DFT results

At the r²SCAN level, K4PbF6 [R-3c] (remark: has imaginary modes; without LO-TO splitting) shows a highest-frequency Γ mode without LO–TO splitting of 365 1/cm.

At the r2SCAN+rVV10 with HSE06 band edges level, the orthorhombic YF3 (010)/tetragonal ZnGeP2 (110) heterojunction shows a hole barrier from YF3 into ZnGeP2 of -5.00 eV and an electron barrier from ZnGeP2 into YF3 of 3.45 eV.

At the PET-MAD-S 1.6 (machine-learned potential) level, MgZnTl2F6 [Fm-3m] (remark: without LO-TO splitting) shows a highest-frequency Γ mode without LO–TO splitting of 463 1/cm.

According to r2SCAN+rVV10, Tl3Ca2US6 [C2/m] has a convex hull distance ΔE_hull of 0.0 meV per atom, a cohesive energy (E_coh) of 4.50 eV per atom, a theoretical density of 5.98 g/cc and a formation energy per atom including spin-orbit coupling of -1.470 eV per atom.

At the r2SCAN+rVV10 level, Sr6N2Te3 [I4/mmm] shows a one-dimensional r.m.s. amplitude of vibration of strontium atoms at 298 K of 0.111 angstrom, a one-dimensional r.m.s. amplitude of vibration of nitrogen atoms at 298 K of 0.098 angstrom and a one-dimensional r.m.s. amplitude of vibration of tellurium atoms at 298 K of 0.107 angstrom.

At the r2SCAN shifted to the HSE06 gap level, CsGdCr2O8 [P-3m1] shows an ordinary-ray index of refraction at a wavelength of 589 nm of 1.94 and an index of refraction for c-polarized light (589 nm) of 1.96.

At the r²SCAN level, Ni21Ge2B6 [Fm-3m] shows an average volume of nickel atoms by Bader partitioning of 10.0 Å3, an average volume of germanium atoms by Bader partitioning of 13.3 Å3 and an average volume of boron atoms by Bader partitioning of 7.1 Å3.

At the r2SCAN with HSE06 band edges level, the point defect Mo_As in Ca2BiO2(AsO4) [Cmc2_1] (in the growth that favours it most) shows an E_form (EF at midgap) of 0.42 eV.